Computed values

MnTa₂S₆ (manganese tantalum sulfide) [#12] was studied in r²SCAN+rVV10, where its field gradient Vzz (Mn) equals 3.90 ×10²¹ V/m², its field gradient's asymmetry (Mn) equals 0.80, its quadrupole coupling size (Mn) equals 31.1 MHz, its highest NQR line (Mn) equals 8.52 MHz, its field gradient Vzz (Ta) equals -9.50 ×10²¹ V/m² and its field gradient's asymmetry (Ta) equals 0.67. Within r²SCAN, the (11-1) Ag₂CO₃ surface [#11] (Ag-terminated, with 2 O beneath, from the bulk band edges) is found to have a surface electron affinity of 4.39 eV. ScZr₅Ga₃ intermetallic [#193] was studied in r²SCAN, where its states at the Fermi level per eV per atom of its element (Sc 3d) equals 0.62, its states at the Fermi level per eV per atom of its element (Zr 4d) equals 1.07, its states at the Fermi level per eV per atom of its element (Ga 4s) equals 0.021 and its states at the Fermi level per eV per atom of its element (Ga 4p) equals 0.19. Hg₂AsF₆ [#12] was studied in r²SCAN+rVV10, where its states at the Fermi level per eV per atom of its element (Hg 5d) equals 0.005, its states at the Fermi level per eV per atom of its element (As 4s) equals 0.00, its states at the Fermi level per eV per atom of its element (As 4p) equals 0.002 and its states at the Fermi level per eV per atom of its element (F 2p) equals 0.003. Cd₂Al₂Se₅ (cadmium aluminum selenide) [#164] was studied in SevenNet-l3i5+D3(BJ) (machine-learned potential), where its elastic constant C44 equals 14.34 GPa and its Poisson's ratio (Hill average) equals 0.311. Within r²SCAN, HfMoGa intermetallic [#74] is found to have an electrons per atom (filled shells, Hf 5d) of 2.9, a band centre from the Fermi level (filled shells, Hf 5d) of -1.94 eV, an electrons per atom (filled shells, Mo 4d) of 5.4, a band centre from the Fermi level (filled shells, Mo 4d) of -2.28 eV, an electrons per atom (filled shells, Ga 4s) of 1.0 and a band centre from the Fermi level (filled shells, Ga 4s) of -7.34 eV. Within r²SCAN, Ti₁₄Ge₃N₁₂ [#187] is found to have a mean surface energy of the equilibrium shape of 1.64 J/m², a share of the equilibrium shape on its main form of face of 59 %, a flatness of the equilibrium shape of 1.82, an elongation of the equilibrium shape of 1, a sphericity of the equilibrium shape of 0.86 and a formation energy of a 5 nm particle of -1.527 eV per atom. La₆CoRu intermetallic [#148] was studied in r²SCAN, where its absorption of a small sphere in water (400 to 700 nm) equals 16 μm²/μm³ and its absorption of a small sphere in water (700 to 1350 nm) equals 4.7 μm²/μm³. CuFe₂(P₂O₇)₂ [#14] was studied in r²SCAN+U and HSE06, where its electronic permittivity equals 2.96, its ionic permittivity equals 4.34, its refractive index equals 1.72, its birefringence equals 0.016, its reflectance below the gap equals 0.070 and its electronic polarisability equals 25.3 Å³ per formula unit. Within r²SCAN, ThTiAsO [#129] is found to have a mean Bader charge (Th) of 2.35 e, a mean Bader charge (Ti) of 0.86 e, a mean Bader charge (As) of -1.84 e and a mean Bader charge (O) of -1.38 e. TiNiIr2 [P4/mmm] was studied in r²SCAN, where its formation energy equals -0.68 eV per atom. Within r²SCAN+U, SrMg₃₀MnO₃₂ (strontium magnesium manganese oxide) [#123] is found to have an energy above hull of 47 meV/atom and a density of 3.73 g/cm³. Within r²SCAN, Ni₁₂Zn₃Al intermetallic [#123] is found to have a log moment slope with log volume of 0.86 and a hydrostatic bulk modulus of 195 GPa. EuAm₃V₄O₁₆ (europium americium vanadium oxide) [#115] was studied in r²SCAN, where its theoretical band gap with spin-orbit coupling equals 0.00 eV. Within r²SCAN+U, MnAuF₆ (manganese gold fluoride) [#15] is found to have a log moment slope with log volume of 0.01. cubic BP(110) on cubic GaAs(110) was studied in r²SCAN+rVV10 with HSE06 band edges, where its valence offset (film less substrate) equals -0.15 eV and its conduction offset (film less substrate) equals 0.49 eV.